First-principles data

r2SCAN run on Y4PtZn2Al [R-3m] finished: R at λ = 450 nm = 50 %, R at λ = 550 nm = 48 %, R at λ = 633 nm = 50 %, R at λ = 650 nm = 50 %
r2SCAN run on CrB-type ScSi [Cmcm] finished: median-to-maximum ratio of the plasma frequencies along the three principal axes = 0.50, α_sol (flat surface) = 50 %, visible light transmittance of a film 10 nm thick = 32 %, quasi-static Q_LSPR (−ε1/ε2) at 633 nm = 0.00, optical reflectivity at a wavelength of 633 nm = 41 %, reflectivity difference ΔR between polarisations at λ = 633 nm = 7 points
r²SCAN+rVV10 run on RbLiNd2S4 (rubidium lithium neodymium sulfide) [Cmcm, no. 63] (remark: 4f levels left out) finished: calculated minimum direct band gap = 2.11 eV
r²SCAN+U + SOC run on O3-NiO2 (remark: The undoped crystal's own electrons and holes change the coefficient by 10 μV/K or more up to 10¹⁸ per cm³ at 900 K, and the second set's often at heavier doping and lower temperature too. Those values hang on the gap, and on giving electrons and holes the same relaxation time. HSE06 gives these bands a gap of 2.56 eV) finished: S (undoped, 900 K) = -477 μV/K
r²SCAN+D3(BJ) run on ZnSnO3, sheet, two layers, parallel, O over Zn finished: bilayer E_bind per unit area = 0.542 J m-2
r2SCAN run on Cs2CrO4 (cesium chromium oxide) [Pnma, no. 62], (101) surface plane, O-terminated, with O beneath finished: surface energy γ = 0.31 J m-2
r2SCAN run on Mn-Cu compound MnCu7 [Fm-3m, no. 225], T = 600 K (remark: metallic, and in good metals electrons carry most of the heat; by PBEsol, their part is 86 W/(m K) at 300 K; the lattice part leaves out scattering by electrons, so may be too high) finished: κ_lat = 3.3 W m⁻¹ K⁻¹, kL (no isotope scattering) = 3.3 W m⁻¹ K⁻¹, lattice thermal conductivity including grain-boundary scattering (100 nm grains) = 3.1 W m⁻¹ K⁻¹, phonon thermal diffusivity = 0.96 mm²/s, volumetric specific heat at constant volume = 3.43 MJ/(m³ K), heat-capacity-weighted relative anharmonic linewidth (% of phonon frequency) = 4.0
r²SCAN+rVV10 run on Ga2SiSe [Pna21] finished: volumetric mass density = 4.47 g/cm^3, E_hull (compound itself excluded from the hull) = 54 meV atom⁻¹, cohesive energy of the solid = 3.68 eV/atom